DFT results

* monolayer WS2 on 1T-TaS2: r²SCAN+rVV10 rigid work of separation 0.307 J m-2, vertical separation d$_{z}$ at the interface 3.268 angstrom, contact work function 5.197 eV
* strontium germanate (P-1, #2), H interstitial (H$_\text{i}$): r²SCAN, against HSE06's band edges donor ionization energy 1.18 eV, acceptor ionisation energy (E$_{A}$ − E$_{V}$) 4.22 eV, trap depth of the deepest defect level, relative to the nearest band edge 1.18 eV, formation energy of interstitial H⁺ with the Fermi level at the valence band maximum (H$_{2}$ gas reference) -2.65 eV
* NbNi2Sn (Fm-3m), neutral Ni vacancy, 32-atom cell, from the pure elements: r²SCAN+rVV10 energy of formation 0.5 eV
* scheelite LuNbO4 (I41/a), +1.6% biaxial strain in the (001) plane: HSE06 theoretical E$_{g}$ 5.4 eV
* BiSb$_{11}$ (Cm, #8): r²SCAN+rVV10 V$_{zz}$(Bi) -5.89 ×10²¹ V/m², asymmetry parameter η of the Bi EFG tensor 0.12, Bi quadrupolar coupling magnitude 60.1 MHz, highest Bi NQR frequency 10.0 MHz
* MgPdAu$_{6}$ (Fmmm, #69): r2SCAN plasma frequency 7.12 eV, root-mean-square Fermi velocity 10.5 ×10⁵ m/s, ρ$_{0λ}$ product 10.5 ×10⁻¹⁶ Ω m², minimum plasma frequency 6.61 eV, maximum plasma energy ħω_p 7.60 eV, resistivity × MFP along the best axis 9.35 ×10⁻¹⁶ Ω m²
* Fe$_{2}$ScCl$_{8}$ (Cm, #8): r²SCAN+U+rVV10 E$_{hull}$ 107 meV atom⁻¹, mass density 2.56 g/cm^3
* HfNi$_{4}$Zn (F-43m, #216): r2SCAN G 81.5 GPa, Young's modulus (Y) 215 GPa, negative ratio of transverse to axial strain 0.32, mass density 10.6 g/cm^3, K 194 GPa, universal anisotropy index A^U 0.17
* Zr$_{3}$NbFe$_{8}$ (P-4m2, #115), double counting: fixed, bands: r2scan, kelvin: 600: r²SCAN+DMFT at 600 K with a fixed double counting share of the density of states projected onto magnetic ions at the poorer gap edge in dynamical mean-field theory (0 if there is no gap or a wide band sets it) 0.00 %
* Na$_{2}$Sr$_{4}$(O$_{2}$)$_{5}$ (P2$_{1}$/c, #14): derived from HSE06, and from the study of self-trapping (r²SCAN, with the carrier's self-interaction removed), with any spin-orbit correction theoretical bandgap with any SOC correction, minus the depth of the hole polaron level 1.91 eV
* Ba$_{2}$TeS (R-3m, #166), at 300 K: r²SCAN+rVV10 median mean free path of heat-carrying phonons 25 nm, median group velocity of heat-carrying phonons 1.7 km s⁻¹, median τ of heat-carrying phonons 14 ps
* Pb$_{5}$S$_{3}$Se$_{2}$ (R-3m, #166), -1.5% uniaxial strain along [0001]: SevenNet-l3i5 (machine-learned potential) strain energy E$_{s}$ 0.797 meV atom⁻¹, uniaxial tensile stress (negative in compression) -0.593 GPa
* WRuIr$_{2}$ (I4/mmm, #139): PBEsol lowest optical phonon frequency at Γ (imaginary shown as negative) 125.9 cm⁻¹, ρ$_{ab}$ (phonon-limited, 300 K) 17.46 uOhm cm, c-axis electron-phonon resistivity at 300 K 12.72 uOhm cm, electron-phonon coupling strength λ 0.517, 300 K electron mean free path 6.748 nm
* Mg2C (Fm-3m): r2SCAN ΔE$_{f}$ 0.1 eV/atom
* Pd (Fm-3m), -1.5% biaxial strain in the (111) plane: r2SCAN DOS near E$_{F}$ (about ±0.2 eV) 2.049 states/eV per atom, ⟨v$_{F}$⟩ 3.047 10⁵ m/s, Drude plasma energy ħω_p averaged over directions 7.550 eV, free-carrier plasma energy in the ab plane 7.796 eV, bare c-axis plasma frequency ω$_{p}$,c 7.033 eV, directionally averaged resistivity–mean free path product 4.336 10⁻¹⁶ Ω m²; vs expt.: unstrained Pd (Fm-3m): plasma energy = 5.67 eV (from infrared Drude fit, optical), plasma energy = 5.5 eV
* Sc$_{4}$AuZn$_{3}$ (P4/mmm, #123): r2SCAN ε$_{1}$ at 633 nm -0.57, imaginary part of the relative permittivity at 633 nm 14
* In$_{3}$CrS$_{6}$ (R3, #146): r²SCAN and PBEsol+U wavenumber of the most intense infrared band 287 cm⁻¹, integrated IR intensity (strongest peak) 1866 km/mol, summed IR intensity ΣI_IR 4812 km/mol, maximum polar LO phonon wavenumber 347 cm⁻¹
* Pb (111)/LaScO$_{3}$ (001) (orthorhombic perovskite type): r²SCAN+rVV10 with HSE06 band edges Schottky barrier Φ$_{n}$ 2.41 eV
* Rb$_{3}$KS$_{2}$ (P-4m2, #115): MS2 (remark: doubtful: it includes the strain energy of another functional's geometry) ΔE$_{f}$ -1.1 eV/atom
* PbSeS (S fraction 0.511) (Fm-3m, #225), random-alloy phase: r²SCAN+rVV10 enthalpy of mixing 5.7 meV atom⁻¹, regular-solution interaction parameter 0.046 eV per shared site, mass density 7.90 g/cm^3, relative volume of mixing ΔV$_{mix}$/V$_{Vegard}$ 0.1 %
* CeCoGe$_{3}$ (I4mm, #107), +1% uniaxial strain along [100]: HSE06 DOS near E$_{F}$ (about ±0.2 eV) 0.407 states/eV per atom, strain energy E$_{s}$ 0.367 meV atom⁻¹, uniaxial tensile stress (negative in compression) 1.202 GPa
* ZrGa4C4 (P-3m1), (0001) surface: RPBE H adsorption energy (RPBE) 0.06 eV
* Ag2GeO4 (Fddd): r2SCAN atomic volume 13 A^3/atom
* MgCrPd$_{6}$ (P4/mmm, #123): r2SCAN DOS at E$_{F}$ 0.98 per eV per atom